formula	symmetry	functional	Pt 5d electron count per atom (filled states)	occupied Pt 5d band center relative to the Fermi level [eV]	Al 3p electron count per atom (filled states)	occupied Al 3p band center relative to the Fermi level [eV]
SrPt5Al2	Immm, No. 71	r2SCAN	9.1	-3.39	2.1	-4.26